First-principles data

Ag6Au5Ga [C2/m, monoclinic]
functional: DFT (r2SCAN)
energy above hull: 43 meV/atom
cohesive energy: 3.15 eV/atom
states at Fermi level: 0.27 per eV per atom
unenhanced Sommerfeld coefficient: 7.6 mJ/(mol K²)
density: 13.66 g/cm³
formation energy with spin-orbit coupling: -0.053 eV/atom